First-principles data

CrFeIr2 (Pmmm) was studied in DFT-PBEsol (remark: doubtful: it relaxed to a cell whose proportions differ from the given one's by over 8%; other calculations of this phase find no net moment), where its total magnetic moment per formula unit equals 1.97 μB. VGeO4 (I41md) was studied in mBEEF (remark: other calculations of this phase find no net moment), where its total spin moment per formula unit equals 1.00 μB. La2MnNi3 (R-3m) was studied in DFT-r2SCAN, where its total magnetic moment equals 3.40 μB per formula unit. CaC2-II was studied in DFT-r2SCAN, where its magnetic moment per formula unit equals 0.00 μB.